Calculated properties

Cu2Fe3SbP6O24 [P1] by r2SCAN+U => other spins edge below the valence band top 0.02 eV, other spins edge above the conduction band bottom 0.55 eV
CsEu2Cl5 [I4/mcm] by r2SCAN+rVV10 => other spins edge below the valence band top 4.12 eV, other spins edge above the conduction band bottom 0.67 eV
MnMgBr6 [P-31m] by r2SCAN+U+rVV10 => other spins edge below the valence band top 0.04 eV, other spins edge above the conduction band bottom 2.14 eV
AmY3S6 [P21/m] by DFT-r2SCAN => other spins edge below the valence band top 0.18 eV, other spins edge above the conduction band bottom 1.50 eV
Mo2Nd2O7 [I41/a] by r2SCAN+U => other spins edge below the valence band top 2.08 eV, other spins edge above the conduction band bottom 1.33 eV
NpNaCsBr6 [P-31c] by r2SCAN+U => other spins edge below the valence band top 0.20 eV, other spins edge above the conduction band bottom 0.78 eV
PuLiOTe [P4/nmm] by DFT-r2SCAN => other spins edge below the valence band top 1.23 eV, other spins edge above the conduction band bottom 1.40 eV
CuCaSrF6 [C2/c] by r2SCAN+U => other spins edge below the valence band top 0.54 eV, other spins edge above the conduction band bottom 2.64 eV
CoTi4P6O24 [R-3] by r2SCAN+U => other spins edge below the valence band top 0.02 eV, other spins edge above the conduction band bottom 0.00 eV
CH4EuNaO7P2 [P21/c] by r2SCAN+rVV10 => other spins edge below the valence band top 0.11 eV, other spins edge above the conduction band bottom 3.88 eV
Ca12Co7FeO24 [P2] by r2SCAN+U => other spins edge below the valence band top 0.05 eV, other spins edge above the conduction band bottom 0.01 eV
MnSb3P6O24 [P1] by r2SCAN+U => other spins edge below the valence band top 1.21 eV, other spins edge above the conduction band bottom 1.01 eV
FeU3(PO4)6 [R3] by r2SCAN+U => other spins edge below the valence band top 0.31 eV, other spins edge above the conduction band bottom 0.22 eV
NbTlCsBr6 [C2/c] by r2SCAN+rVV10 => other spins edge below the valence band top 1.54 eV, other spins edge above the conduction band bottom 0.47 eV
Cr3RbO5 [C2/m] by r2SCAN+U => other spins edge below the valence band top 0.05 eV, other spins edge above the conduction band bottom 0.39 eV
(NH4)2Mn3(P2O7)2·2H2O [P21/c] by r2SCAN+U+rVV10 => other spins edge below the valence band top 0.09 eV, other spins edge above the conduction band bottom 0.10 eV
Fe3CuCs2F12 [P-1] by r2SCAN+U => other spins edge below the valence band top 1.01 eV, other spins edge above the conduction band bottom 0.36 eV
Sn2TiRbCl8 [P-1] by r2SCAN+U+rVV10 => other spins edge below the valence band top 0.89 eV, other spins edge above the conduction band bottom 0.45 eV
TiCr2FeO6 [P1] by r2SCAN+U => other spins edge below the valence band top 1.22 eV, other spins edge above the conduction band bottom 0.04 eV
V2KRbCl8 [R-3] by r2SCAN+U+rVV10 => other spins edge below the valence band top 1.70 eV, other spins edge above the conduction band bottom 0.88 eV
C8H13BaCoNO10 [P-1] by r2SCAN+U+rVV10 => other spins edge below the valence band top 0.46 eV, other spins edge above the conduction band bottom 0.47 eV
CrYS3 [Pnma] by DFT-r2SCAN => other spins edge below the valence band top 0.02 eV, other spins edge above the conduction band bottom 0.86 eV
Ti3SeBr4Cl3 [P3] by r2SCAN+U+rVV10 => other spins edge below the valence band top 1.08 eV, other spins edge above the conduction band bottom 0.46 eV
PaF4 [P-421c] by DFT-r2SCAN => other spins edge below the valence band top 5.44 eV, other spins edge above the conduction band bottom 0.66 eV